Calculated properties

HSE predicts that interstitial hydrogen ($\mathrm{H_{i}}$) in BiB$_{2}$O$_{4}$F (#145) (remark: further charges may be stable) has a (-/+) CTL above the VBM of 4.10 eV and a (-/+) CTL below the CBM of 1.85 eV. HSE predicts that a vacancy on the carbon sublattice ($\mathrm{V_{C}}$) in C$_{22}$H$_{8}$F$_{8}$ (#2) (on the 2i (0.37, 0.57, 0.68) site) has a (-/0) CTL above the VBM of 3.17 eV and a (-/0) CTL below the CBM of 0.26 eV. HSE predicts that interstitial oxygen ($\mathrm{O_{i}}$) in calcium metagermanate garnet has a (+/2+) CTL above the VBM of 0.23 eV, a (+/2+) CTL below the CBM of 4.34 eV, a (0/+) CTL above the VBM of 1.18 eV, a (0/+) CTL below the CBM of 3.40 eV, a (2-/0) CTL above the VBM of 3.17 eV and a (2-/0) CTL below the CBM of 1.40 eV. r2SCAN+rVV10 with HSE06 band edges gives germanium incorporated on the arsenic sublattice ($\mathrm{Ge_{As}}$) in barium arsenide (Ba$_{3}$As$_{14}$) (#14) (at (0.29, 0.5, 0.19) on a 4e lattice site) (remark: further charges may be stable) a (-/+) CTL above the VBM of 0.40 eV and a (-/+) CTL below the CBM of 1.35 eV. r2SCAN with HSE06 band edges gives O on F's site in rutile MgF2 (P42/mnm) a (2+/3+) CTL above the VBM of 0.07 eV, a (2+/3+) CTL below the CBM of 9.40 eV, a (-/0) CTL above the VBM of 5.16 eV and a (-/0) CTL below the CBM of 4.32 eV. HSE gives the phosphorus-phosphorus pair ($\mathrm{P_{Si}}$–$\mathrm{P_{Si}}$) in zircon-type hafnium orthosilicate (remark: some electrons of P_Si–P_Si(-4) may be the host's own; P_Si–P_Si(-4) may not be converged; some electrons of P_Si–P_Si(-6) may be the host's own; P_Si–P_Si(-6) may not be converged; the host may rearrange around P_Si–P_Si(-6)) a (6-/4-) CTL above the VBM of 6.81 eV and a (6-/4-) CTL below the CBM of 0.43 eV. HSE gives interstitial hydrogen ($\mathrm{H_{i}}$) in K$_{2}$ZrB$_{2}$O$_{6}$ (#166) a (-/+) CTL above the VBM of 3.40 eV and a (-/+) CTL below the CBM of 1.90 eV. r2SCAN with HSE06 band edges predicts that Li on Mg's site in Mg2Ge3O8 (C2/m) (remark: further charges may be stable) has a (-/0) CTL above the VBM of 1.67 eV and a (-/0) CTL below the CBM of 3.65 eV. HSE predicts that interstitial O in La2(SeO3)3 (Pnma) (remark: further charges may be stable) has a (2-/0) CTL above the VBM of 2.94 eV and a (2-/0) CTL below the CBM of 2.11 eV. HSE gives interstitial hydrogen ($\mathrm{H_{i}}$) in antimony(III) sulfide (Sb$_{2}$S$_{3}$) (#2) a (-/+) CTL above the VBM of 1.59 eV and a (-/+) CTL below the CBM of 0.85 eV. r2SCAN with HSE06 band edges gives aluminum incorporated on the silicon sublattice ($\mathrm{Al_{Si}}$) in Ge$_{2}$SiO$_{6}$ (#15) (remark: further charges may be stable) a (-/0) CTL above the VBM of 2.37 eV and a (-/0) CTL below the CBM of 3.53 eV. PBE0 predicts that the magnesium-sodium pair ($\mathrm{Mg_{Si}}$–$\mathrm{Na_{i}}$) in α-quartz silicon dioxide has a (-/0) CTL above the VBM of 2.59 eV.